Simulation summary

MgSO3·5H2O (space group P1) by r2SCAN+rVV10 => G 11 GPa, Young's modulus (Y) 29 GPa
Ni4GaGe3 (space group Cm) by r2SCAN meta-GGA => G 69.7 GPa, Young's modulus (Y) 182 GPa, Poisson's ratio σ 0.30, ρ_calc 8.21 g/cm3, bulk modulus (K) 152 GPa, universal anisotropy factor AU 0.36
perovskite KVF3 by r2SCAN+U => G 38 GPa, Young's modulus (Y) 97 GPa
Ag1 Ba1 F7 Zn1 (space group P2_1/c) by r2SCAN meta-GGA => G 24.3 GPa, Young's modulus (Y) 64.2 GPa, Poisson's ratio σ 0.32, ρ_calc 5.34 g/cm3, bulk modulus (K) 59.0 GPa, universal anisotropy factor AU 0.47